In2Au [Fm-3m, no. 225]
functional: r2SCAN
unit cell volume (Z = 4): 284.3 Å³

ScLaBaO4 [I4mm, no. 107]
functional: r2SCAN
unit cell volume: 214.8 Å³
number of atoms in the cell: 14

MnP [Pnma, no. 62]
functional: r2SCAN
cell volume V: 105.0 Å³
number of formula units Z: 4

SnCa2O4 [Pbam, no. 55]
functional: PBEsol+D3(BJ)
unit-cell volume: 176.7 Å³
number of atoms in the cell: 14

SnNiAg2 [Fm-3m, no. 225]
functional: PET-OMat-S (machine-learned potential)
cell volume (Z = 4): 277.3 Å³

As4Se3 [R-3m, no. 166]
functional: vdW-DF3-opt1
volume of the unit cell (hexagonal axes): 469.8 Å³
number of formula units Z: 3

TlSe [Fm-3m]
functional: LDA
volume of the conventional unit cell: 202.0 Å³
number of atoms in the cell: 8
volume per atom: 25.25 Å³

half-Heusler RhTiSb
functional: PET-OMAD-S (machine-learned potential)
unit cell volume (12 atoms): 223.2 Å³
volume per atom: 18.60 Å³

AgPd4Sr [F-43m, no. 216]
functional: revTPSS
unit cell volume (24 atoms): 432.3 Å³

Mg3BeS2Se2 [R3m, no. 160]
functional: vdW-DF-cx
cell volume (hexagonal axes): 533.8 Å³
number of formula units Z: 3

FeAl [Pm-3m]
functional: r2SCAN
unit cell volume: 23.17 Å³
number of formula units Z: 1

ordered Al0.25Ga0.75Sb [P-43m, no. 215]
functional: LDA
cell volume: 223.4 Å³
number of atoms in the cell: 8

AlCs2OHF5 [P21/c, no. 14]
functional: r2SCAN+rVV10
conventional cell volume: 662.4 Å³
number of atoms in the cell: 40

Os2WCr5S8 [P1, no. 1]
functional: PBEsol
unit cell volume (Z = 1): 219.9 Å³

AlInCu2O4 [P2/m, no. 10]
functional: MS0
unit cell volume: 94.68 Å³
number of formula units Z: 1

PrNiP2 [I-4m2]
functional: r2SCAN
volume of the unit cell (8 atoms): 143.5 Å³